DFT results

r2SCAN with HSE06 band edges predicts that interstitial O in CaBi2O4 (C2/c) (in the growth that favours it most) has a midgap formation energy of 1.52 eV.
r2SCAN+rVV10 gives YScSb2 (Pmmn, no. 59) a Vzz at the Y nucleus of -1.49 ×10²¹ V/m², an EFG asymmetry parameter η at the Y site of 0.23, a Vzz at the Sc nucleus of 1.10 ×10²¹ V/m², an EFG asymmetry parameter η at the Sc site of 0.06, a Sc NQCC (absolute value) of 5.86 MHz and a highest NQR transition frequency for Sc of 1.26 MHz.
r2SCAN+rVV10 gives Y4AsTe3 (Cmmm, no. 65) an average volume per atom of 27.9 Å^3/atom.
r2SCAN predicts that Cd4TeSe3 (P-43m, no. 215) has a temperature coefficient of the conduction band edge at 300 K (fixed lattice) of -0.11 meV/K, a zero-point renormalization of the conduction band minimum at fixed lattice parameters of -17 meV and an electron–phonon renormalisation of the conduction band minimum at 300 K with fixed lattice parameters of -43 meV.
r2SCAN gives MnFe3PtPd (Pmm2, no. 25) (remark: doubtful) an enthalpy of formation of -0.14 eV atom⁻¹.
r2SCAN gives Y3Rh2Ge3 (Cmcm, no. 63) an ε″ (interband, 3 eV) of 11 and an ε″ (interband, 5 eV) of 8.7.
r2SCAN with HSE06 band edges gives a substitutional O impurity at the P site (OP) in Zn2Ge2As3P (C2, no. 5) (under the most favorable growth conditions for the defect) a midgap formation energy of 1.89 eV.
r2SCAN gives SrCaLa2Co (P4/mmm, no. 123) an enthalpy of formation of 0.09 eV atom⁻¹.
r2SCAN predicts that Cu7Ag (P4/mmm, no. 123) has a ratio of absorption cross-section to particle volume for a small sphere suspended in water at wavelengths of 400 to 700 nm of 29 μm²/μm³ and a ratio of absorption cross-section to particle volume for a small sphere suspended in water at wavelengths of 700 to 1350 nm of 0.95 μm²/μm³.
r2SCAN predicts that Y2CuAl (Amm2, no. 38) has a DOS at EF of 0.87 per eV per atom.
r2SCAN+rVV10 predicts that Fm-3m CoSi2(111) on P31c Si3N4(10-10) (remark: this method failed a lab check: work of separation) has an interfacial work of separation of 2.25 J m-2.
PBEsol gives LiIn2AsS2 (I-4m2, no. 119) a lowest zone-center optical phonon frequency (negative if imaginary) of 51.12 1/cm, an orientation-averaged phonon thermal conductivity at 300 K of 11.45 W/m-K, a κL (⊥ c, 300 K) of 14.07 W/m-K and a direction-averaged lattice contribution to the thermal conductivity at 300 K with every element isotopically pure of 11.49 W/m-K.
r2SCAN+rVV10 with HSE06 band edges predicts that a substitutional Si impurity at the N site (SiN) in CdCON2H4Cl2 (P-1, no. 2) (2i site, fractional coordinates 0.23, 0.84, 0.42, in equilibrium with the competing phases the host would decompose into) has a midgap formation energy of 7.65 eV.
r2SCAN+rVV10 predicts that LiZnN(110) (F-43m) on Ca3AsN(100) (Pnma) has an interfacial work of separation of 1.44 J m-2, a shortest film–substrate distance of 1.98 Å and an interface dipole of 1.60 eV.
PET-MAD-S 1.6 (machine-learned potential) gives SrRhAl6 (P4/mmm, no. 123) a lowest zone-center optical phonon frequency (negative if imaginary) of 108.5 1/cm.
r2SCAN gives a neutral Al-site vacancy (VAl) (9-fold site) in Y3Ru2Al9 (Immm, no. 71) (pure-element reservoirs, 42-atom supercell) an energy of formation of 2.17 eV.